Computed values

Formula  Space group  Theory  Powder SHG coefficient [pm/V]  Largest second-harmonic generation d coefficient for all-parallel polarisations [pm/V]  Optical refractive index  Miller coefficient [pm/V]
CoSbS  P2_13  DFT-r2SCAN  48.4  66.1  4.55  0.006